| Compound | Symmetry | Method | Effective density of valence states at 300 K [per cm³] | Distance to the next valence band of its spin [eV] | Distance to the valence top of the other spin [eV] |
|---|---|---|---|---|---|
| Ca2Cr3O8 | P-1 | r2SCAN+U | 2.6e+20 | 0.16 | 1.09 |